Computed values

crystal & symmetry & system & theory & remark & result \\
\hline
O8Sn3Ti & Immm & chlorine substituting for oxygen, on the 8m position with fractional coordinates 0.24, 0, 0.19 & HSE06 hybrid DFT & further charges may be stable & emission width at 300 K (hole capture at charge 0) 0.66 eV \\
GeH3K & P21/m & hydrogen vacancy, 2e site (0.72, 0.25, 0.84) & r2SCAN with HSE06 band edges & From another starting structure this defect rearranged the whole cell, so a lower form exists, its energies are upper limits, and its levels may be wrong & emission width at 300 K (hole capture at charge -1) 0.43 eV \\
InGa3O6 & P-1 & O vacancy, site 2i at 0.24 0.32 0.4 & r2SCAN with HSE06 band edges & further charges may be stable & emission width at 300 K (hole capture at charge 0) 0.61 eV \\
CuPt-ordered GaAs0.5P0.5 & - & arsenic on the gallium site, site at 0 0 0, multiplicity 3, Wyckoff letter a & r2SCAN with HSE06 band edges & - & emission width at 300 K (hole capture at charge 0) 0.23 eV \\